DFT results

## tetragonal SrCu2Si2 (space group I4/mmm)
DFT (r2SCAN) results
interband ε_2 averaged over 800–2500 nm: 14

## rhombohedral silicon monotelluride (space group R3m)
DFT (r2SCAN) results
ΔE_f: 0.26 eV per atom